- cubic CdS (110)/t-HfO$_{2}$ (100) interface: r²SCAN+rVV10 work of separation W$_{sep}$ 0.669 J/m2, shortest nearest-neighbor distance across the interface 2.23 Å, interface dipole 1.13 eV